Within r2SCAN, tetragonal MgZr4N5 [I4/m] is found to have a relative spread of the superconducting gap over the Fermi surface (r2SCAN, with any SOC correction) of 83 %, a r2SCAN London penetration depth λ_L in the clean limit, including any SOC correction of 41 nm, a ξ_0 (clean limit, r2SCAN + any SOC correction) of 338 nm, a λ⟨ω²⟩ (r2SCAN, with any SOC correction) of 892 meV², an α²F-weighted log-average phonon energy from r2SCAN, including any correction for SOC of 33.9 meV and a thermodynamic critical field H_c at 0 K of 18 mT.